Calculated properties

formula; space group; theory; result
Sc3Ga2Al; P4/mmm; r²SCAN; resistivity–mean free path product along the worst axis 20.7 ×10⁻¹⁶ Ω m²
YFe2B2; I4/mmm; r²SCAN; "resistivity–mean free path product along the worst axis 22.3 ×10⁻¹⁶ Ω m²; degree of transport spin polarisation 69 %"
Pd2Cu2Al3; R-3m; r²SCAN; resistivity–mean free path product along the worst axis 12.4 ×10⁻¹⁶ Ω m²
Sc9Sn3N2; P-3m1; r²SCAN; "resistivity–mean free path product along the worst axis 30.0 ×10⁻¹⁶ Ω m²; degree of transport spin polarisation -13 %"
LaScCo10; Pmmm; r²SCAN; "resistivity–mean free path product along the worst axis 24.5 ×10⁻¹⁶ Ω m²; degree of transport spin polarisation 67 %"
La4Ge2Sb; I-42d; r²SCAN; "resistivity–mean free path product along the worst axis 53.5 ×10⁻¹⁶ Ω m²; degree of transport spin polarisation 33 %"
NbCoAuZn; P4mm; r²SCAN; resistivity–mean free path product along the worst axis 27.3 ×10⁻¹⁶ Ω m²
HfTiCu; I4mm; r²SCAN; resistivity–mean free path product along the worst axis 33.2 ×10⁻¹⁶ Ω m²
Zr6AsS2; Pnnm; r²SCAN; resistivity–mean free path product along the worst axis 38.5 ×10⁻¹⁶ Ω m²
La2Sc2Ge2C; I4/mmm; r²SCAN; resistivity–mean free path product along the worst axis 166 ×10⁻¹⁶ Ω m²
MgZrZnAl; Pmmm; r²SCAN; resistivity–mean free path product along the worst axis 21.9 ×10⁻¹⁶ Ω m²
Hf2AgAu3; P4mm; r²SCAN; resistivity–mean free path product along the worst axis 58.9 ×10⁻¹⁶ Ω m²